crystal & symmetry & functional & result \\
\hline
RbNaMn2O4 & P21 & r²SCAN+U+rVV10 & max. atomic moment 3.29 Bohr magnetons; μ_0M 0.00 T; energy of the lowest non-ferromagnetic order relative to the ferromagnetic state -41 meV per magnetic atom \\
hexagonal VCrRh6 & #187 & r2SCAN meta-GGA & max. atomic moment 2.49 Bohr magnetons; μ_0M 0.00 T; Fermi-level spin polarization magnitude 0.0 %; energy of the lowest non-ferromagnetic order relative to the ferromagnetic state -93 meV per magnetic atom \\
CuFeBr4 & P-42c & r²SCAN+U+rVV10 & max. atomic moment 3.83 Bohr magnetons; μ_0M 0.00 T; energy of the lowest non-ferromagnetic order relative to the ferromagnetic state -8 meV per magnetic atom \\
orthorhombic La3Al2Ge2 & #71 & r2SCAN meta-GGA & max. atomic moment 0.20 Bohr magnetons; μ_0M 0.00 T; Fermi-level spin polarization magnitude 0.0 %; energy of the lowest non-ferromagnetic order relative to the ferromagnetic state -5 meV per magnetic atom \\
Zn3CoO4 & P3m1 & r2SCAN meta-GGA & max. atomic moment 2.36 Bohr magnetons; μ_0M 0.00 T; energy of the lowest non-ferromagnetic order relative to the ferromagnetic state -65 meV per magnetic atom \\
tetragonal MnGa2 & #123 & r²SCAN+rVV10 & max. atomic moment 2.64 Bohr magnetons; μ_0M 0.00 T; Fermi-level spin polarization magnitude 0.0 %; energy of the lowest non-ferromagnetic order relative to the ferromagnetic state -27 meV per magnetic atom \\
tetragonal U2Fe2Sn & #127 & r2SCAN meta-GGA & max. atomic moment 2.03 Bohr magnetons; μ_0M 0.17 T; Fermi-level spin polarization magnitude 42 % \\
trigonal NiMnTeO6 & #149 & r²SCAN+U & max. atomic moment 3.09 Bohr magnetons; μ_0M 0.64 T; Fermi-level spin polarization magnitude 100 %; energy of the lowest non-ferromagnetic order relative to the ferromagnetic state 48.5 meV per magnetic atom \\